First-principles data

formula  space group  system  theory  frequency at 50% cumulative lattice thermal conductivity for 100 nm grains [cm^-1]  frequency at 90% cumulative lattice thermal conductivity for 100 nm grains [cm^-1]
MnSiO3  Pbcn  at 600 K  r2SCAN+U  172  686
monoclinic Y₂Be₂FeSi₂O₁₀  #14  temperature: 300 K  r2SCAN+U  94  328
rhombohedral ZnMnF₆  #148  temperature: 600 K  r2SCAN+U  69  238
Zr2FeNiSb2  I-42d  at 600 K  r²SCAN  107  174